Within a hydrogen-like model (on r2SCAN's band mass), Tm at the Sn position in tetragonal Cd$_2$SnSiP$_4$ in I$\bar{4}$, #82 (remark: a hydrogen-like estimate) is found to have an acceptor transition level relative to the valence band maximum of 0.03 eV and a trap depth of the deepest defect level, relative to the nearest band edge of 0.03 eV. Sb at the Te position in tetragonal magnesium cadmium zinc telluride (MgCdZn$_2$Te$_4$) in I$\bar{4}$, #82 was studied in r2SCAN+rVV10, against HSE06's band edges, where its acceptor transition level relative to the valence band maximum equals 0.69 eV, its trap depth of the deepest defect level, relative to the nearest band edge equals 0.69 eV, its photon energy at the acceptor emission maximum equals 1.40 eV and its classical barrier for nonradiative carrier capture equals 2.15 eV. Ge on Sb's site in Zn2Sn2Sb3As in C2 was studied in a hydrogen-like model (on r2SCAN+rVV10's band mass) (remark: a hydrogen-like estimate), where its acceptor transition level relative to the valence band maximum equals 0.02 eV and its trap depth of the deepest defect level, relative to the nearest band edge equals 0.02 eV.